Calculated properties

Q: What does r2SCAN meta-GGA give for CoPt2Sn4 in R-3m?
A: The orbital-resolved DOS at E_F for Co 3d (eV⁻¹ per Co atom) is 0.76, the orbital-resolved DOS at E_F for Pt 5d (eV⁻¹ per Pt atom) is 0.18, the orbital-resolved DOS at E_F for Sn 5s (eV⁻¹ per Sn atom) is 0.053 and the orbital-resolved DOS at E_F for Sn 5p (eV⁻¹ per Sn atom) is 0.21.

Task: estimate the r2SCAN meta-GGA result for La2NiAl7Ge4 in P-421m.
Answer: orbital-resolved DOS at E_F for La 5d (eV⁻¹ per La atom) 0.31, orbital-resolved DOS at E_F for La 4f (eV⁻¹ per La atom) 0.10, orbital-resolved DOS at E_F for Ni 3d (eV⁻¹ per Ni atom) 0.11, orbital-resolved DOS at E_F for Al 3p (eV⁻¹ per Al atom) 0.10, orbital-resolved DOS at E_F for Ge 4s (eV⁻¹ per Ge atom) 0.022 and orbital-resolved DOS at E_F for Ge 4p (eV⁻¹ per Ge atom) 0.24

Task: estimate the r2SCAN meta-GGA result for ZrNb3Ir6 in P21/m.
Answer: orbital-resolved DOS at E_F for Zr 4d (eV⁻¹ per Zr atom) 0.39, orbital-resolved DOS at E_F for Nb 4d (eV⁻¹ per Nb atom) 0.66 and orbital-resolved DOS at E_F for Ir 5d (eV⁻¹ per Ir atom) 0.40

Task: estimate the r2SCAN meta-GGA result for Sc3Ir2Ga9 in Immm.
Answer: orbital-resolved DOS at E_F for Sc 3d (eV⁻¹ per Sc atom) 0.42, orbital-resolved DOS at E_F for Ir 5d (eV⁻¹ per Ir atom) 0.44, orbital-resolved DOS at E_F for Ga 4s (eV⁻¹ per Ga atom) 0.017 and orbital-resolved DOS at E_F for Ga 4p (eV⁻¹ per Ga atom) 0.12

Task: estimate the r2SCAN meta-GGA result for ScAg2Zn9 in R-3m.
Answer: orbital-resolved DOS at E_F for Sc 3d (eV⁻¹ per Sc atom) 0.91, orbital-resolved DOS at E_F for Ag 4d (eV⁻¹ per Ag atom) 0.037 and orbital-resolved DOS at E_F for Zn 3d (eV⁻¹ per Zn atom) 0.006

Task: estimate the r2SCAN meta-GGA result for CaLaRhPd in Amm2.
Answer: orbital-resolved DOS at E_F for Ca 3d (eV⁻¹ per Ca atom) 0.10, orbital-resolved DOS at E_F for La 5d (eV⁻¹ per La atom) 0.19, orbital-resolved DOS at E_F for La 4f (eV⁻¹ per La atom) 0.022, orbital-resolved DOS at E_F for Rh 4d (eV⁻¹ per Rh atom) 0.10 and orbital-resolved DOS at E_F for Pd 4d (eV⁻¹ per Pd atom) 0.048

Task: estimate the r2SCAN meta-GGA result for YPd9Ag2 in P4/mmm.
Answer: orbital-resolved DOS at E_F for Y 4d (eV⁻¹ per Y atom) 0.19, orbital-resolved DOS at E_F for Pd 4d (eV⁻¹ per Pd atom) 1.01 and orbital-resolved DOS at E_F for Ag 4d (eV⁻¹ per Ag atom) 0.062

Task: estimate the r2SCAN meta-GGA result for PdPtCuAg in R3m.
Answer: orbital-resolved DOS at E_F for Pd 4d (eV⁻¹ per Pd atom) 0.63, orbital-resolved DOS at E_F for Pt 5d (eV⁻¹ per Pt atom) 0.49, orbital-resolved DOS at E_F for Cu 3d (eV⁻¹ per Cu atom) 0.13 and orbital-resolved DOS at E_F for Ag 4d (eV⁻¹ per Ag atom) 0.033

Task: estimate the r2SCAN meta-GGA result for YFe2Ge2 in I4/mmm.
Answer: orbital-resolved DOS at E_F for Y 4d (eV⁻¹ per Y atom) 0.35, orbital-resolved DOS at E_F for Fe 3d (eV⁻¹ per Fe atom) 0.41, orbital-resolved DOS at E_F for Ge 4s (eV⁻¹ per Ge atom) 0.015 and orbital-resolved DOS at E_F for Ge 4p (eV⁻¹ per Ge atom) 0.16

Task: estimate the r2SCAN meta-GGA result for V3Te4 in C2/m.
Answer: orbital-resolved DOS at E_F for V 3d (eV⁻¹ per V atom) 1.06, orbital-resolved DOS at E_F for Te 5s (eV⁻¹ per Te atom) 0.016 and orbital-resolved DOS at E_F for Te 5p (eV⁻¹ per Te atom) 0.21

Task: estimate the r2SCAN meta-GGA result for Y2Ni2Pd in Immm.
Answer: orbital-resolved DOS at E_F for Y 4d (eV⁻¹ per Y atom) 0.83, orbital-resolved DOS at E_F for Ni 3d (eV⁻¹ per Ni atom) 0.66 and orbital-resolved DOS at E_F for Pd 4d (eV⁻¹ per Pd atom) 0.25

Q: What does r2SCAN meta-GGA give for ZrFe2P2 in I4/mmm?
A: The orbital-resolved DOS at E_F for Zr 4d (eV⁻¹ per Zr atom) is 0.47, the orbital-resolved DOS at E_F for Fe 3d (eV⁻¹ per Fe atom) is 0.51 and the orbital-resolved DOS at E_F for P 3p (eV⁻¹ per P atom) is 0.065.

Task: estimate the r2SCAN meta-GGA result for LaMg4Zn in P-62m.
Answer: orbital-resolved DOS at E_F for La 5d (eV⁻¹ per La atom) 1.05, orbital-resolved DOS at E_F for La 4f (eV⁻¹ per La atom) 0.081 and orbital-resolved DOS at E_F for Zn 3d (eV⁻¹ per Zn atom) 0.004

Q: What does r2SCAN meta-GGA give for CaMg2Au6 in Immm?
A: The orbital-resolved DOS at E_F for Ca 3d (eV⁻¹ per Ca atom) is 0.31 and the orbital-resolved DOS at E_F for Au 5d (eV⁻¹ per Au atom) is 0.057.

Q: What does r2SCAN meta-GGA give for Ti5Cr7 in P-3m1?
A: The orbital-resolved DOS at E_F for Ti 3d (eV⁻¹ per Ti atom) is 0.69 and the orbital-resolved DOS at E_F for Cr 3d (eV⁻¹ per Cr atom) is 0.61.

Q: What does r2SCAN meta-GGA give for Mg6MnRh5 in Cmmm?
A: The orbital-resolved DOS at E_F for Mn 3d (eV⁻¹ per Mn atom) is 0.28 and the orbital-resolved DOS at E_F for Rh 4d (eV⁻¹ per Rh atom) is 0.35.

Q: What does r2SCAN meta-GGA give for CaAuGa4 in Cmcm?
A: The orbital-resolved DOS at E_F for Ca 3d (eV⁻¹ per Ca atom) is 0.19, the orbital-resolved DOS at E_F for Au 5d (eV⁻¹ per Au atom) is 0.058, the orbital-resolved DOS at E_F for Ga 4s (eV⁻¹ per Ga atom) is 0.058 and the orbital-resolved DOS at E_F for Ga 4p (eV⁻¹ per Ga atom) is 0.19.

Task: estimate the r2SCAN meta-GGA result for Nb5Bi4 in I4/m.
Answer: orbital-resolved DOS at E_F for Nb 4d (eV⁻¹ per Nb atom) 0.75, orbital-resolved DOS at E_F for Bi 6s (eV⁻¹ per Bi atom) 0.013 and orbital-resolved DOS at E_F for Bi 6p (eV⁻¹ per Bi atom) 0.10

Task: estimate the r2SCAN meta-GGA result for La6RhZn in I4/mmm.
Answer: orbital-resolved DOS at E_F for La 5d (eV⁻¹ per La atom) 0.84, orbital-resolved DOS at E_F for La 4f (eV⁻¹ per La atom) 0.10, orbital-resolved DOS at E_F for Rh 4d (eV⁻¹ per Rh atom) 0.47 and orbital-resolved DOS at E_F for Zn 3d (eV⁻¹ per Zn atom) 0.010

Task: estimate the r2SCAN meta-GGA result for TiIn2 in Cmmm.
Answer: orbital-resolved DOS at E_F for Ti 3d (eV⁻¹ per Ti atom) 1.00, orbital-resolved DOS at E_F for In 5s (eV⁻¹ per In atom) 0.034 and orbital-resolved DOS at E_F for In 5p (eV⁻¹ per In atom) 0.12

Q: What does r2SCAN meta-GGA give for NbAuZn2 in P4/mmm?
A: The orbital-resolved DOS at E_F for Nb 4d (eV⁻¹ per Nb atom) is 0.73, the orbital-resolved DOS at E_F for Au 5d (eV⁻¹ per Au atom) is 0.065 and the orbital-resolved DOS at E_F for Zn 3d (eV⁻¹ per Zn atom) is 0.011.

Q: What does r2SCAN meta-GGA give for Ni2RhZnN in P4/mmm?
A: The orbital-resolved DOS at E_F for Ni 3d (eV⁻¹ per Ni atom) is 0.88, the orbital-resolved DOS at E_F for Rh 4d (eV⁻¹ per Rh atom) is 1.09, the orbital-resolved DOS at E_F for Zn 3d (eV⁻¹ per Zn atom) is 0.003 and the orbital-resolved DOS at E_F for N 2p (eV⁻¹ per N atom) is 0.53.

Q: What does r2SCAN+rVV10 give for Pd2Se3S in C2/m?
A: The orbital-resolved DOS at E_F for Pd 4d (eV⁻¹ per Pd atom) is 0.31, the orbital-resolved DOS at E_F for Se 4p (eV⁻¹ per Se atom) is 0.37 and the orbital-resolved DOS at E_F for S 3p (eV⁻¹ per S atom) is 0.38.

Task: estimate the r2SCAN meta-GGA result for Mg3Rh2Pt in P4/mmm.
Answer: orbital-resolved DOS at E_F for Rh 4d (eV⁻¹ per Rh atom) 0.56 and orbital-resolved DOS at E_F for Pt 5d (eV⁻¹ per Pt atom) 0.24

Q: What does r2SCAN meta-GGA give for Ba2Ni2Sb2N in C2/m?
A: The orbital-resolved DOS at E_F for Ba 5d (eV⁻¹ per Ba atom) is 0.24, the orbital-resolved DOS at E_F for Ni 3d (eV⁻¹ per Ni atom) is 0.73, the orbital-resolved DOS at E_F for Sb 5s (eV⁻¹ per Sb atom) is 0.027, the orbital-resolved DOS at E_F for Sb 5p (eV⁻¹ per Sb atom) is 0.46 and the orbital-resolved DOS at E_F for N 2p (eV⁻¹ per N atom) is 0.63.

Task: estimate the r2SCAN+rVV10 result for Y3Bi2Te in P-3m1.
Answer: orbital-resolved DOS at E_F for Y 4d (eV⁻¹ per Y atom) 0.49, orbital-resolved DOS at E_F for Bi 6s (eV⁻¹ per Bi atom) 0.003, orbital-resolved DOS at E_F for Bi 6p (eV⁻¹ per Bi atom) 0.082, orbital-resolved DOS at E_F for Te 5s (eV⁻¹ per Te atom) 0.005 and orbital-resolved DOS at E_F for Te 5p (eV⁻¹ per Te atom) 0.055

Task: estimate the r2SCAN meta-GGA result for ordered In0.5Ga1.5Sn in Cmcm.
Answer: orbital-resolved DOS at E_F for In 5s (eV⁻¹ per In atom) 0.11, orbital-resolved DOS at E_F for In 5p (eV⁻¹ per In atom) 0.29, orbital-resolved DOS at E_F for Ga 4s (eV⁻¹ per Ga atom) 0.080, orbital-resolved DOS at E_F for Ga 4p (eV⁻¹ per Ga atom) 0.28, orbital-resolved DOS at E_F for Sn 5s (eV⁻¹ per Sn atom) 0.079 and orbital-resolved DOS at E_F for Sn 5p (eV⁻¹ per Sn atom) 0.41

Q: What does r2SCAN meta-GGA give for CeAuAl3 in I4mm?
A: The orbital-resolved DOS at E_F for Ce 5d (eV⁻¹ per Ce atom) is 0.33, the orbital-resolved DOS at E_F for Ce 4f (eV⁻¹ per Ce atom) is 0.45, the orbital-resolved DOS at E_F for Au 5d (eV⁻¹ per Au atom) is 0.042 and the orbital-resolved DOS at E_F for Al 3p (eV⁻¹ per Al atom) is 0.14.

Task: estimate the r2SCAN meta-GGA result for UWB4 in Pbam.
Answer: orbital-resolved DOS at E_F for U 6d (eV⁻¹ per U atom) 0.17, orbital-resolved DOS at E_F for U 5f (eV⁻¹ per U atom) 1.34, orbital-resolved DOS at E_F for W 5d (eV⁻¹ per W atom) 0.54 and orbital-resolved DOS at E_F for B 2p (eV⁻¹ per B atom) 0.051

Task: estimate the r2SCAN meta-GGA result for Ta2Pd5Pt5 in C2/m.
Answer: orbital-resolved DOS at E_F for Ta 5d (eV⁻¹ per Ta atom) 0.43, orbital-resolved DOS at E_F for Pd 4d (eV⁻¹ per Pd atom) 0.34 and orbital-resolved DOS at E_F for Pt 5d (eV⁻¹ per Pt atom) 0.38

Task: estimate the r2SCAN meta-GGA result for Ag3SnF8 in C222.
Answer: orbital-resolved DOS at E_F for Ag 4d (eV⁻¹ per Ag atom) 1.15, orbital-resolved DOS at E_F for Sn 5s (eV⁻¹ per Sn atom) 0.005, orbital-resolved DOS at E_F for Sn 5p (eV⁻¹ per Sn atom) 0.004 and orbital-resolved DOS at E_F for F 2p (eV⁻¹ per F atom) 0.20

Task: estimate the r2SCAN+U+rVV10 result for Rb2MnInBr6 in Fm-3m.
Answer: orbital-resolved DOS at E_F for Mn 3d (eV⁻¹ per Mn atom) 0.051, orbital-resolved DOS at E_F for In 5s (eV⁻¹ per In atom) 0.56, orbital-resolved DOS at E_F for In 5p (eV⁻¹ per In atom) 0.010 and orbital-resolved DOS at E_F for Br 4p (eV⁻¹ per Br atom) 0.068